Tl6SeI2Br2 in C2/m by r²SCAN+rVV10 → cell volume (22 atoms) 774.2 Å³, volume per atom 35.19 Å³
Bi2Sr2O2Se3 in C2/m by MACE-MPA-0 (machine-learned potential) → unit cell volume 459.0 Å³, number of atoms in the cell 18
cesium silver gallium chloride Cs2AgGaCl6 in Fm-3m by rVV10 → unit cell volume 1093 Å³, number of atoms in the cell 40
CuMn2SnSe4 in I-42m by DFT (PBE) → volume of the unit cell 407.5 Å³, number of atoms in the cell 16
HfZrTi2O8 in I-4 by DFT (PBEsol) → unit cell volume 252.7 Å³, number of formula units Z 2, volume per atom 10.53 Å³
M-type yttrium tantalate by DFT (PBE) → unit-cell volume 299.7 Å³, number of formula units Z 4, volume per atom 12.49 Å³
Hf3Ti5N8 in P4mm by SevenNet-l3i5 (machine-learned potential) → unit cell volume 168.8 Å³, number of atoms in the cell 16
Sr2GaSiN in P21/m by DFT (PBEsol) → unit-cell volume (10 atoms) 225.0 Å³
Ru4YCs3Si2P2 in P4/nmm by r²SCAN+rVV10 → unit cell volume (24 atoms) 808.8 Å³
platinum molybdenum selenide PtMoSe4 in P2/m by r²SCAN+rVV10 → cell volume (6 atoms) 128.9 Å³, volume per atom 21.48 Å³
ScZrN in P-6m2 by AM05 → cell volume 92.90 Å³, number of formula units Z 2
Fe6Co6PtNi in P4mm by DFT (PBE) → volume of the unit cell (Z = 1) 165.1 Å³
matlockite-type bismuth oxyiodide by revPBE+D3 → volume of the unit cell (Z = 2) 143.2 Å³
Fe2Mn3SiC in Cmcm by DFT (r2SCAN) → volume of the unit cell (56 atoms) 622.7 Å³
In2AsP in Cm by PET-OMat-S (machine-learned potential) → unit-cell volume 448.4 Å³, number of formula units Z 4
CoFe3N4 in Amm2 by DFT (r2SCAN) → unit cell volume (16 atoms) 149.2 Å³
HgBa2TeO6 in R-3 by DFT (r2SCAN) → conventional cell volume (hexagonal axes) 456.0 Å³, number of atoms in the cell 30, volume per atom 15.20 Å³
palladium arsenide Pd6As in P4/mmm by DFT (r2SCAN) → unit cell volume 109.3 Å³, number of atoms in the cell 7
intermetallic Ti3Re2Cd in P4/mmm by DFT (r2SCAN) → unit cell volume 97.98 Å³, number of atoms in the cell 6, volume per atom 16.33 Å³
Sr2CeO4 in Pbam by DFT (r2SCAN) → cell volume 228.7 Å³, number of atoms in the cell 14
rubidium copper titanium sulfide Rb2Cu2TiS4 in P4_2/mcm by RPBE → conventional cell volume 456.1 Å³, number of atoms in the cell 18
lithium magnesium molybdenum fluoride LiMgMoF6 in Cm by r²SCAN+U → unit cell volume 204.7 Å³, number of formula units Z 2
NiSi2 in Fm-3m by PET-OMat-S (machine-learned potential) → unit cell volume 160.1 Å³, number of atoms in the cell 12
cubic cesium lead bromide by PBE+D3 → unit cell volume (Z = 1) 208.7 Å³, volume per atom 41.74 Å³
hexagonal close-packed thulium by B3LYP → unit cell volume 62.46 Å³, number of atoms in the cell 2
BePb2SSe2 in P-3m1 by LAK → conventional cell volume 147.6 Å³, number of atoms in the cell 6
hafnium titanium vanadium silicide HfTiV2Si8 in Cm by PET-OMat-S (machine-learned potential) → unit cell volume (24 atoms) 342.5 Å³
Al3ZnGeN5 in P222_1 by DFT (r2SCAN) → unit cell volume (Z = 4) 430.8 Å³
Mg2PbO4 in Fd-3m by DFT (PBE) → unit cell volume 690.8 Å³, number of formula units Z 8
intermetallic CoIrPt4Al8 in C2/m by MACE-MPA-0 (machine-learned potential) → unit-cell volume (Z = 2) 425.9 Å³, volume per atom 15.21 Å³
Cs2MgSnSe4 in I-42m by r²SCAN-L → volume of the unit cell 530.7 Å³, number of formula units Z 2, volume per atom 33.17 Å³
scandium silver selenide ScAgSe2 in R-3m by SevenNet-0 (machine-learned potential) → unit-cell volume (hexagonal axes, Z = 3) 267.2 Å³